## cubic Ti3AlC4 [No. 221]
DFT-r2SCAN results
C_v(50 K): 5.6 J/(mol K)
C_v(100 K): 36.0 J/(mol K)
C_v(200 K): 101.6 J/(mol K)
C_v(298 K): 140.8 J/(mol K)
C_v(600 K): 181.6 J/(mol K)
C_v(1000 K): 192.8 J/(mol K)

## hexagonal Sr4OI6 [No. 186]
r2SCAN+rVV10 results
C_v(50 K): 157 J/(mol K)
C_v(100 K): 222 J/(mol K)
C_v(200 K): 256 J/(mol K)
C_v(298 K): 265 J/(mol K)
C_v(600 K): 272 J/(mol K)
C_v(1000 K): 274 J/(mol K)

## Sr3Te2S [I4/mmm]
r2SCAN+rVV10 results
C_v(50 K): 71.4 J/(mol K)
C_v(100 K): 118.8 J/(mol K)
C_v(200 K): 140.4 J/(mol K)
C_v(298 K): 145.2 J/(mol K)
C_v(600 K): 148.8 J/(mol K)
C_v(1000 K): 149.4 J/(mol K)

## BaNbF7 [P21/m]
DFT-r2SCAN results
C_v(50 K): 51.3 J/(mol K)
C_v(100 K): 97.2 J/(mol K)
C_v(200 K): 158.4 J/(mol K)
C_v(298 K): 187.2 J/(mol K)
C_v(600 K): 213.3 J/(mol K)
C_v(1000 K): 220.5 J/(mol K)

## cubic Ba2ZnWO6 [No. 225]
DFT-r2SCAN results
C_v(50 K): 46 J/(mol K)
C_v(100 K): 105 J/(mol K)
C_v(200 K): 172 J/(mol K)
C_v(298 K): 204 J/(mol K)
C_v(600 K): 235 J/(mol K)
C_v(1000 K): 244 J/(mol K)

## monoclinic CsC4O2N2H3S [No. 12]
DFT-r2SCAN results
C_v(50 K): 52 J/(mol K)
C_v(100 K): 83 J/(mol K)
C_v(200 K): 121 J/(mol K)
C_v(298 K): 155 J/(mol K)
C_v(600 K): 228 J/(mol K)
C_v(1000 K): 272 J/(mol K)

## monoclinic Cr2VSe4 [No. 12]
DFT-r2SCAN results
C_v(50 K): 39.9 J/(mol K)
C_v(100 K): 102.9 J/(mol K)
C_v(200 K): 149.8 J/(mol K)
C_v(298 K): 163.1 J/(mol K)
C_v(600 K): 171.5 J/(mol K)
C_v(1000 K): 173.6 J/(mol K)

## NH4(HF)3F [R3c]
r2SCAN+rVV10 results
C_v(50 K): 43 J/(mol K)
C_v(100 K): 79 J/(mol K)
C_v(200 K): 121 J/(mol K)
C_v(298 K): 145 J/(mol K)
C_v(600 K): 194 J/(mol K)
C_v(1000 K): 232 J/(mol K)

## NbOF3 [Cmcm]
r2SCAN+rVV10 results
C_v(50 K): 20.0 J/(mol K)
C_v(100 K): 49.5 J/(mol K)
C_v(200 K): 83.0 J/(mol K)
C_v(298 K): 99.0 J/(mol K)
C_v(600 K): 116.5 J/(mol K)
C_v(1000 K): 121.5 J/(mol K)

## hexagonal PrMgPt [No. 189]
DFT-r2SCAN results
C_v(50 K): 34.2 J/(mol K)
C_v(100 K): 55.5 J/(mol K)
C_v(200 K): 68.4 J/(mol K)
C_v(298 K): 71.7 J/(mol K)
C_v(600 K): 74.1 J/(mol K)
C_v(1000 K): 74.4 J/(mol K)

## LiPdAl2 [Fm-3m]
DFT-r2SCAN results
C_v(50 K): 14.4 J/(mol K)
C_v(100 K): 42.0 J/(mol K)
C_v(200 K): 74.0 J/(mol K)
C_v(298 K): 86.0 J/(mol K)
C_v(600 K): 96.0 J/(mol K)
C_v(1000 K): 98.4 J/(mol K)

## tetragonal AgCuIn2Te4 [No. 82]
r2SCAN+rVV10 results
C_v(50 K): 98.4 J/(mol K)
C_v(100 K): 158.4 J/(mol K)
C_v(200 K): 187.2 J/(mol K)
C_v(298 K): 193.6 J/(mol K)
C_v(600 K): 198.4 J/(mol K)
C_v(1000 K): 199.2 J/(mol K)

## rhombohedral BaPt(BO3)2 [No. 148]
DFT-r2SCAN results
C_v(50 K): 30 J/(mol K)
C_v(100 K): 68 J/(mol K)
C_v(200 K): 123 J/(mol K)
C_v(298 K): 158 J/(mol K)
C_v(600 K): 212 J/(mol K)
C_v(1000 K): 233 J/(mol K)

## monoclinic CuSO4 [No. 11]
r2SCAN+rVV10 results
C_v(50 K): 22.8 J/(mol K)
C_v(100 K): 46.8 J/(mol K)
C_v(200 K): 78.0 J/(mol K)
C_v(298 K): 99.0 J/(mol K)
C_v(600 K): 129.6 J/(mol K)
C_v(1000 K): 141.0 J/(mol K)
measured: CuSO4 (α): heat capacity 98.9 J/(mol K) (298 K)

## triclinic MgCrV(PO4)2F2 [No. 2]
r2SCAN+U results
C_v(50 K): 26 J/(mol K)
C_v(100 K): 88 J/(mol K)
C_v(200 K): 190 J/(mol K)
C_v(298 K): 250 J/(mol K)
C_v(600 K): 327 J/(mol K)
C_v(1000 K): 356 J/(mol K)

## trigonal CaNbSbO6 [No. 163]
DFT-r2SCAN results
C_v(50 K): 25.2 J/(mol K)
C_v(100 K): 66.6 J/(mol K)
C_v(200 K): 130.5 J/(mol K)
C_v(298 K): 168.3 J/(mol K)
C_v(600 K): 207.0 J/(mol K)
C_v(1000 K): 217.8 J/(mol K)

## monoclinic PbTiO3 [No. 13]
DFT-r2SCAN results
C_v(50 K): 28.5 J/(mol K)
C_v(100 K): 54.5 J/(mol K)
C_v(200 K): 84.0 J/(mol K)
C_v(298 K): 99.0 J/(mol K)
C_v(600 K): 116.0 J/(mol K)
C_v(1000 K): 121.5 J/(mol K)
measured: PbTiO3 (macedonite, P4mm): heat capacity 104.4 J/(mol K) (298.15 K)

## trigonal Mo2TeSe3 [No. 156]
r2SCAN+rVV10 results
C_v(50 K): 33.0 J/(mol K)
C_v(100 K): 84.0 J/(mol K)
C_v(200 K): 126.0 J/(mol K)
C_v(298 K): 138.0 J/(mol K)
C_v(600 K): 146.4 J/(mol K)
C_v(1000 K): 148.8 J/(mol K)

## rhombohedral BaNb2O3(PO4)2 [No. 167]
DFT-r2SCAN results
C_v(50 K): 53 J/(mol K)
C_v(100 K): 125 J/(mol K)
C_v(200 K): 219 J/(mol K)
C_v(298 K): 275 J/(mol K)
C_v(600 K): 352 J/(mol K)
C_v(1000 K): 379 J/(mol K)

## Tl2SnO3 [Pnma]
DFT-r2SCAN results
C_v(50 K): 47.4 J/(mol K)
C_v(100 K): 75.0 J/(mol K)
C_v(200 K): 111.0 J/(mol K)
C_v(298 K): 127.8 J/(mol K)
C_v(600 K): 143.4 J/(mol K)
C_v(1000 K): 147.6 J/(mol K)

## monoclinic InGa2As3 [No. 9]
r2SCAN+rVV10 results
C_v(50 K): 45.0 J/(mol K)
C_v(100 K): 92.4 J/(mol K)
C_v(200 K): 129.6 J/(mol K)
C_v(298 K): 139.8 J/(mol K)
C_v(600 K): 147.0 J/(mol K)
C_v(1000 K): 148.8 J/(mol K)

## tetragonal RbAgO [No. 139]
DFT-r2SCAN results
C_v(50 K): 31.8 J/(mol K)
C_v(100 K): 48.3 J/(mol K)
C_v(200 K): 61.8 J/(mol K)
C_v(298 K): 67.5 J/(mol K)
C_v(600 K): 72.6 J/(mol K)
C_v(1000 K): 74.1 J/(mol K)

## orthorhombic CaGa2S4 [No. 66]
DFT-r2SCAN results
C_v(50 K): 39.9 J/(mol K)
C_v(100 K): 90.3 J/(mol K)
C_v(200 K): 140.0 J/(mol K)
C_v(298 K): 156.8 J/(mol K)
C_v(600 K): 170.1 J/(mol K)
C_v(1000 K): 172.9 J/(mol K)

## triclinic Y4MgV3O12 [No. 2]
r2SCAN+U results
C_v(50 K): 40 J/(mol K)
C_v(100 K): 136 J/(mol K)
C_v(200 K): 300 J/(mol K)
C_v(298 K): 384 J/(mol K)
C_v(600 K): 464 J/(mol K)
C_v(1000 K): 486 J/(mol K)

## Ag2Al2TeSe3 [C2]
r2SCAN+rVV10 results
C_v(50 K): 79.2 J/(mol K)
C_v(100 K): 129.6 J/(mol K)
C_v(200 K): 172.0 J/(mol K)
C_v(298 K): 185.6 J/(mol K)
C_v(600 K): 196.0 J/(mol K)
C_v(1000 K): 198.4 J/(mol K)

## rhombohedral BaSrO2 [No. 166]
DFT-r2SCAN results
C_v(50 K): 26.4 J/(mol K)
C_v(100 K): 58.0 J/(mol K)
C_v(200 K): 84.0 J/(mol K)
C_v(298 K): 92.0 J/(mol K)
C_v(600 K): 97.6 J/(mol K)
C_v(1000 K): 99.2 J/(mol K)

## tetragonal MgGaAlO4 [No. 91]
DFT-r2SCAN results
C_v(50 K): 5.6 J/(mol K)
C_v(100 K): 28.7 J/(mol K)
C_v(200 K): 84.0 J/(mol K)
C_v(298 K): 119.7 J/(mol K)
C_v(600 K): 157.5 J/(mol K)
C_v(1000 K): 168.0 J/(mol K)

## hexagonal Ni2HfSb [No. 194]
DFT-r2SCAN results
C_v(50 K): 32.8 J/(mol K)
C_v(100 K): 68.4 J/(mol K)
C_v(200 K): 90.0 J/(mol K)
C_v(298 K): 95.2 J/(mol K)
C_v(600 K): 98.4 J/(mol K)
C_v(1000 K): 99.2 J/(mol K)

## monoclinic Sb4Te3Se3 [No. 8]
r2SCAN+rVV10 results
C_v(50 K): 138 J/(mol K)
C_v(100 K): 209 J/(mol K)
C_v(200 K): 238 J/(mol K)
C_v(298 K): 244 J/(mol K)
C_v(600 K): 248 J/(mol K)
C_v(1000 K): 249 J/(mol K)

## monoclinic C6H16Cl2N2 [No. 14]
r2SCAN+rVV10 results
C_v(50 K): 52 J/(mol K)
C_v(100 K): 96 J/(mol K)
C_v(200 K): 153 J/(mol K)
C_v(298 K): 205 J/(mol K)
C_v(600 K): 354 J/(mol K)
C_v(1000 K): 471 J/(mol K)

## Tl3AsS4 fangite
r2SCAN+rVV10 results
C_v(50 K): 97.6 J/(mol K)
C_v(100 K): 140.8 J/(mol K)
C_v(200 K): 175.2 J/(mol K)
C_v(298 K): 187.2 J/(mol K)
C_v(600 K): 196.0 J/(mol K)
C_v(1000 K): 198.4 J/(mol K)

## monoclinic CsNbO3 [No. 14]
DFT-r2SCAN results
C_v(50 K): 30.0 J/(mol K)
C_v(100 K): 54.5 J/(mol K)
C_v(200 K): 84.0 J/(mol K)
C_v(298 K): 99.5 J/(mol K)
C_v(600 K): 116.5 J/(mol K)
C_v(1000 K): 121.5 J/(mol K)